formula & symmetry & functional & formation energy per atom [eV atom⁻¹] \\
\hline
NaGe$_{6}$ & Cmcm, No. 63 & DFT-PBEsol & -0.01 \\